{"compound": "Th2SiAs", "space_group": "P4/mmm", "method": "r2SCAN meta-GGA", "volume of the conventional unit cell (4 atoms) [Å³]": 110.0}
{"compound": "NiCu", "space_group": "Pm-3m", "method": "PET-OMat-S (machine-learned potential)", "volume of the conventional unit cell (2 atoms) [Å³]": 22.48}
{"compound": "Ti4CN", "space_group": "I-4m2", "method": "GFN1-xTB (tight binding)", "volume of the conventional unit cell [Å³]": 150.0, "number of atoms in the cell": 12, "volume per atom [Å³]": 12.50}
{"compound": "Te3MoO12", "space_group": "P4/m", "method": "r2SCAN meta-GGA", "conventional cell volume [Å³]": 204.9, "number of atoms in the cell": 16, "volume per atom [Å³]": 12.81}